Computed values

LaGa2Ge in No. 123
functional: r2SCAN
resistivity times mean free path along worst axis: 11.1 ×10⁻¹⁶ Ω m²

Mn2FeSi in Pmmm
functional: r2SCAN
resistivity times mean free path along worst axis: 71.9 ×10⁻¹⁶ Ω m²

Cr2Ni6Rh in Fmmm
functional: r2SCAN
resistivity times mean free path along worst axis: 13.7 ×10⁻¹⁶ Ω m²
spin polarisation of current: 10 %

MgCoSi in No. 62
functional: r2SCAN
resistivity times mean free path along worst axis: 20.6 ×10⁻¹⁶ Ω m²

BaRh2B2N in No. 139
functional: r2SCAN
resistivity times mean free path along worst axis: 135 ×10⁻¹⁶ Ω m²

Ca2IrPd3Sb4 in No. 115
functional: r2SCAN
resistivity times mean free path along worst axis: 29.0 ×10⁻¹⁶ Ω m²

Rh2IrAu in No. 123
functional: r2SCAN
resistivity times mean free path along worst axis: 8.76 ×10⁻¹⁶ Ω m²

Ca2RuGa3 in No. 194
functional: r2SCAN
resistivity times mean free path along worst axis: 22.3 ×10⁻¹⁶ Ω m²

VCo7 in No. 187
functional: r2SCAN
resistivity times mean free path along worst axis: 12.1 ×10⁻¹⁶ Ω m²
spin polarisation of current: 2 %

La2H5 in I41/amd
functional: r2SCAN
resistivity times mean free path along worst axis: 50.4 ×10⁻¹⁶ Ω m²

Rh5SnB2 in No. 71
functional: r2SCAN
resistivity times mean free path along worst axis: 14.4 ×10⁻¹⁶ Ω m²

Ag2Ga2Bi in No. 139
functional: r2SCAN
resistivity times mean free path along worst axis: 14.7 ×10⁻¹⁶ Ω m²

La4P2TeS in No. 10
functional: r2SCAN+rVV10
resistivity times mean free path along worst axis: 27.6 ×10⁻¹⁶ Ω m²

RuAuZn in No. 129
functional: r2SCAN
resistivity times mean free path along worst axis: 33.9 ×10⁻¹⁶ Ω m²

CaLa2PdPt2Sn3 in Amm2
functional: r2SCAN
resistivity times mean free path along worst axis: 44.7 ×10⁻¹⁶ Ω m²

Sr2CoAsN in No. 123
functional: r2SCAN
resistivity times mean free path along worst axis: 28.1 ×10⁻¹⁶ Ω m²